When BiKTe2 (R-3m) is calculated with r2SCAN, the cell volume V (hexagonal axes, Z = 3) is 446.8 Å³ and the volume per atom is 37.23 Å³.
When Cd2ZnRh4Fe (P4/mmm) is calculated with MACE-MPA-0 (machine-learned potential) (remark: not the ground state), the cell volume V is 123.4 Å³ and the number of atoms in the cell is 8.
We ran r2SCAN+rVV10 on K2SeS2 (Cmc2_1) and found that its cell volume V is 541.4 Å³ and its number of atoms in the cell is 20.
When SbPSe (P4/nmm) is calculated with LDA, the cell volume V is 126.4 Å³, the number of atoms in the cell is 6 and the volume per atom is 21.06 Å³.
We ran PBE on ZnRh3 (Pm-3m) and found that its cell volume V is 56.12 Å³ and its number of formula units Z is 1.
When ZnN6 (C2) is calculated with HSE06, the cell volume V (Z = 4) is 417.2 Å³.
When Zn2Pd2Sr (I4/mmm) is calculated with r2SCAN+rVV10, the cell volume V is 576.9 Å³, the number of formula units Z is 6 and the volume per atom is 19.23 Å³.
When hcp cobalt is calculated with r2SCAN, the cell volume V (2 atoms) is 21.27 Å³.
When TiZnAgCsS4 (P2) is calculated with HSEsol, the cell volume V (Z = 1) is 236.4 Å³ and the volume per atom is 29.55 Å³.
When In5LaBa2As6 (P3m1) is calculated with r2SCAN, the cell volume V is 421.8 Å³ and the number of formula units Z is 1.
When SnZrBa2O6 (P4/mmm) is calculated with PBEsol, the cell volume V (Z = 1) is 143.1 Å³ and the volume per atom is 14.31 Å³.
When Mn4Li5O10 (C2) is calculated with r2SCAN+U, the cell volume V is 335.5 Å³ and the number of atoms in the cell is 38.
We ran r2SCAN on Nb2TaO6 (P2_1/c) and found that its cell volume V (Z = 4) is 421.2 Å³.
When ordered ZnS0.5Te0.5 (I-42d) is calculated with r2SCAN+rVV10, the cell volume V (16 atoms) is 373.9 Å³.
We ran r2SCAN+D3(BJ) on PtPdTiZrSi2 (I2_12_12_1) and found that its cell volume V is 421.2 Å³ and its number of atoms in the cell is 24.
We ran r2SCANh on PbRb2O3 (Cmc2_1) and found that its cell volume V is 485.5 Å³ and its number of formula units Z is 4.